r2SCAN+rVV10 predicts that Sr4As2S (space group I-42d, #122) has a B0 of 41 GPa.
r2SCAN meta-GGA predicts that a (110)-oriented Cu3Au-type Mg3In surface (terminated by half a layer of Mg over MgIn) has a surface energy of 0.7 J m-2.